Simulation summary

Formula, Symmetry, System, Functional, Remark, Result
monoclinic hafnium dioxide, P21/c, barium–tantalum defect pair (Ba_Hf–Ta_Hf), DFT-r2SCAN, the host may rearrange around Ba_Hf–Ta_Hf(+2); a lower state of Ba_Hf–Ta_Hf(+2) may be missing; the host may rearrange around Ba_Hf(+1); a lower state of Ba_Hf(+1) may be missing, binding energy (positive if they attract) (Ba_Hf(+1) + Ta_Hf(+1) → Ba_Hf–Ta_Hf(+2)) 0.05 eV
α-aluminium oxide, -, fluorine–lanthanum defect pair (F_O–La_Al), DFT-HSE06, some electrons of F_O–La_Al(-2) may be the host's own, binding energy (positive if they attract) (F_O(-1) + La_Al(0) + e⁻ → F_O–La_Al(-2)) 2.23 eV
monoclinic gallia, -, calcium–magnesium defect pair (Ca_Ga–Mg_Ga), DFT-r2SCAN, -, binding energy (positive if they attract) (Ca_Ga(0) + Mg_Ga(0) → Ca_Ga–Mg_Ga(0)) -0.11 eV; binding energy (positive if they attract) (Ca_Ga(-1) + Mg_Ga(0) → Ca_Ga–Mg_Ga(-1)) -0.09 eV; binding energy (positive if they attract) (Ca_Ga(-1) + Mg_Ga(-1) → Ca_Ga–Mg_Ga(-2)) -0.45 eV
ZB indium(III) phosphide, -, cadmium–selenium defect pair (Cd_In–Se_P), DFT-HSE06, -, binding energy (positive if they attract) (Cd_In(-1) + Se_P(+1) → Cd_In–Se_P(0)) 0.50 eV
3C-SiC, F-43m, O on C's site next to O on C's site, DFT-r2SCAN, -, binding energy (positive if they attract) (O_C(+2) + O_C(+2) → O_C–O_C(+4)) -1.59 eV; binding energy (positive if they attract) (O_C(+1) + O_C(+1) → O_C–O_C(+2)) 0.60 eV
baddeleyite (zirconium oxide), -, lanthanum–lanthanum defect pair (La_Zr–La_Zr), DFT-r2SCAN, -, binding energy (positive if they attract) (La_Zr(-1) + La_Zr(-1) → La_Zr–La_Zr(-2)) -0.04 eV